Ba2AuP (Fm-3m) by DFT (PBEsol) => unit cell volume (Z = 4) 462.5 Å³
Y<sub>2</sub>Sc<sub>6</sub>AlGaN<sub>10</sub> (C2, No. 5) by DFT (PBEsol) => volume of the unit cell 458.7 Å³, number of atoms in the cell 40
Mg6Rh5Au (Cmmm) by r2SCAN meta-GGA => volume of the unit cell (24 atoms) 361.4 Å³, volume per atom 15.06 Å³
V<sub>2</sub>SiSe<sub>5</sub> (P-1, No. 2) by r²SCAN+rVV10 => cell volume V (Z = 8) 1564 Å³
AuAlSnS<sub>4</sub> (I-4, No. 82) by SCAN+rVV10 => cell volume V (Z = 2) 319.5 Å³
Ba<sub>6</sub>SnS<sub>8</sub> (Fm-3m, No. 225) by PET-MAD-S 1.6 (machine-learned potential) => unit cell volume (Z = 4) 2011 Å³
Hf<sub>4</sub>Ru<sub>8</sub>SnGe<sub>3</sub> (Pm-3m, No. 221) by DFT (PBEsol) => unit cell volume 241.8 Å³, number of formula units Z 1
N2S3O2 (C2/c) by rev-vdW-DF2 => unit cell volume (28 atoms) 470.9 Å³
B2 europium monotelluride by r²SCAN+rVV10 => unit cell volume (Z = 1) 62.48 Å³, volume per atom 31.24 Å³
YZrSi (P4/nmm, No. 129) by r2SCAN meta-GGA => unit cell volume 137.2 Å³, number of atoms in the cell 6, volume per atom 22.86 Å³
1T-PtSe2 (P-3m1) by DFT-LDA => unit cell volume 57.50 Å³, number of formula units Z 1, volume per atom 19.17 Å³
Sc<sub>2</sub>CuGa (P4/mmm, No. 123) by r2SCAN meta-GGA => unit cell volume 71.63 Å³, number of formula units Z 1